Calculated properties

| crystal | symmetry | case | method | remark | result | measured |
|---|---|---|---|---|---|---|
| monoclinic B₅P₂AsBi₂ | No. 5 | - | PBEsol+D3(BJ) | - | average volume per atom 14.6 A^3/atom | - |
| Na2Sn3Te6 | C2/m | - | r²SCAN+rVV10 | - | CIE 1976 lightness 64; a* value -1; yellowness (b*) -3; C* (CIELAB color) 3 | - |
| monoclinic Al₂Ba₃S₆ | No. 15 | - | HSE06 | - | calculated band gap 4.02 eV | - |
| monoclinic Ga₂Ag₂Te₃Se | No. 5 | F-for-Te substitution, 2a (0, 0.71, 0) | r²SCAN+rVV10 with HSE06 band edges | - | (1+/1-) level relative to the valence band maximum 0.74 eV; (1+/1-) level's depth below the conduction band minimum 0.52 eV | - |
| rhombohedral VNa₃O₃S | No. 161 | at T = 300 K | r²SCAN | - | phonon frequency at 50% of cumulative κ_lat (grain size 100 nm) 55 cm^-1; phonon frequency at 90% of cumulative κ_lat (grain size 100 nm) 207 cm^-1 | - |
| monoclinic Au₄RhSc | No. 12 | - | r²SCAN | - | bare plasma frequency ω_pl 4.05 eV; √⟨v_F²⟩ 4.45 ×10⁵ m/s; electrical resistivity times electron MFP 14.9 ×10⁻¹⁶ Ω m²; ω_p,min 3.88 eV; largest principal plasma frequency 4.31 eV; ρ × λ (best axis) 12.7 ×10⁻¹⁶ Ω m² | - |
| monoclinic NiZrScSi₂ | No. 12 | - | r²SCAN | - | shear modulus μ 86.6 GPa; elastic modulus 217 GPa; Poisson's ratio 0.25; density ρ 5.22 g/cc; bulk modulus −V(∂P/∂V) 144 GPa; A^U 0.11 | - |
| orthorhombic IrCo | No. 59 | - | r²SCAN | - | real relative permittivity (n² − k²) at 633 nm -7.2; imaginary dielectric function ε_2(633 nm) 41 | - |
| tetragonal Zr₃Ge | No. 86 | dilute B-for-Ge substitution | r²SCAN | - | ΔH_sol at saturation 0.82 eV; volume change -11.4 Å³ per solute atom | - |
| trigonal AlSiS₃ | No. 162 | at T = 600 K | r²SCAN+rVV10 | - | median MFP of heat-carrying phonons 26 nm; v_median of heat-carrying phonons 4.4 km/s; median relaxation time of heat-carrying phonons 4.3 ps | - |
| trigonal CrHgKF₆ | No. 163 | - | r²SCAN+U | - | asymptotic Curie temperature -7.9 K | - |
| CuAg3Br4 | P-43m | - | HSE06 | - | average volume per atom 29.1 A^3/atom | - |
| Pt6InBi | P4/mmm | - | r²SCAN | - | N_5d(E_F) of Pt in states/(eV·Pt atom) 0.45; N_5s(E_F) of In in states/(eV·In atom) 0.003; N_5p(E_F) of In in states/(eV·In atom) 0.044; N_6s(E_F) of Bi in states/(eV·Bi atom) 0.013; N_6p(E_F) of Bi in states/(eV·Bi atom) 0.15 | - |
| YNiF5 | C2/c | - | r²SCAN+U | - | Pugh's ratio B/G 2.57; v_l 6.14 km/s; transverse speed of sound 3.11 km/s; mean sound speed 3.49 km/s; T_Debye 428 K; minimum lattice contribution to the thermal conductivity 1.2 W/m-K | - |
| tetragonal CoIr₄La₂As₃ | No. 115 | neutral As-on-Ir antisite defect (site 1 of 3), periodic cell with 30 atoms | PBEsol | - | DOS near E_F (about ±0.4 eV) 0.565 states/eV per atom; spin polarization near E_F -23.25 %; net magnetic moment of the simulation cell (spin only) 5.726 μB; largest single-site spin moment (m_max) 1.613 μB | - |
| In₂O | - | free-standing 2D crystal, untwisted bilayer, In over a subsurface In site of the other layer | rev-vdW-DF2 | doubtful | interlayer binding energy of the bilayer 0.309 J m⁻² | - |
| VSn3S8 | R-3m | - | PBEsol+DMFT | - | largest lasting magnetic moment of any d shell in the paramagnetic regime 0.980 μB; largest equal-time local magnetic moment of any d shell 1.879 μB | - |
| L21 SnCuNi₂ | - | (100)-oriented surface, top layer half a plane of Ni, then CuSn | r²SCAN | - | workfunction 4.44 eV | - |
| monoclinic USr₂Cs₃Te₆ | No. 12 | at T = 300 K | r²SCAN+rVV10 | - | lattice thermal conductivity 1.2 W/m-K; k_L (no isotope scattering) 1.2 W/m-K; lattice thermal conductivity κ_L for 100 nm grains 0.91 W/m-K; lattice heat diffusivity 1.2 mm²/s; volumetric specific heat at constant volume 0.97 MJ/(m³ K); C_v-weighted anharmonic phonon linewidth as % of frequency 1.9 | - |
| fluorite-type SrCl₂ | - | - | HSE06 | - | heat of formation -2.67 eV/atom | formation enthalpy -829 kJ/mol (298 K) |
| rhombohedral AuCuPd₂Mg₄ | No. 166 | - | r²SCAN | - | shear modulus μ 33.6 GPa; elastic modulus 90.2 GPa; Poisson's ratio 0.34; density ρ 7.38 g/cc; bulk modulus −V(∂P/∂V) 94.1 GPa; A^U 3.4 | - |
| IrAl | P4/mmm | - | r²SCAN | doubtful: two programs disagree under PBEsol | real refractive index (193 nm) 2.371; imaginary refractive index (193 nm) 1.167 | - |
| tetragonal Zn₂AgZr₃ | No. 123 | - | r²SCAN | - | heat of formation -0.20 eV/atom | - |
| Pt3SSe2Te3 | P3m1 | +3% uniaxial strain along [1-100] | r²SCAN+D3(BJ) | - | minimum optical phonon frequency ω_min at the Γ point (imaginary modes negative) 28.76 cm^-1 | - |
| platinum(100) deposited on RbHgF₃(100) | - | - | r²SCAN+rVV10 | - | shortest interatomic distance across the interface 2.12 Å; interfacial dipole shift 0.439 eV | - |
| hexagonal ScCsTe₂ | No. 194 | - | r²SCAN | - | average electron effective mass 0.61 mₑ | - |
| MnFe2(PO4)2·2H2O | P-1 | - | r²SCAN+U | - | average electron effective mass 17.00 mₑ | - |
| monoclinic ordered Mg₀.₅Cd₀.₅Te | No. 8 | Cd-on-Te antisite defect | DD-RSH-CAM | further charges may be stable | (2+/0) level relative to the valence band maximum 1.66 eV; (2+/0) level's depth below the conduction band minimum 1.27 eV; (0/1-) level relative to the valence band maximum 2.50 eV; (0/1-) level's depth below the conduction band minimum 0.43 eV | - |
| orthorhombic GaIr₂Y₂ | No. 71 | - | HISS | - | minimum optical phonon frequency ω_min at the Γ point (imaginary modes negative) 88.77 cm^-1 | - |
| orthorhombic AlTi₅ | No. 65 | - | r²SCAN | - | EFG tensor eigenvalue V_zz for Al 0.74 ×10²¹ V/m²; aluminum electric field gradient (EFG) asymmetry parameter 0.06; unsigned quadrupole coupling constant (QCC) of Al 2.61 MHz; highest ν_NQR(Al) 0.782 MHz | - |
| ordered crystalline ZnGaInO₄ | - | neutral O vacancy (on the site with bonds of Zn 1.98, In 2.15, In 2.17, In 2.17 Å), q = 0 | RPA+ on HSE06's orbitals | this method missed its lab check | defect formation energy (reference: ½ O₂, isolated molecule) 4.66 eV | - |
| Ge7Si9 | P1 | (10-4) surface, ending in Ge4Si4 over Ge3Si5 and, on the other side, ending in Ge3Si5 over Ge4Si4 | r²SCAN | - | mean surface energy γ 1.41 J m⁻²; average of the principal surface stresses (mean of both faces, tension positive) 0.8 N/m | - |